DFT results

crystal; theory; remark; hole Schottky barrier [eV]
crystalline OsTa on amorphous Al2O3; r²SCAN with HSE06 band edges; "a learned potential made the glass; doubtful"; 3.974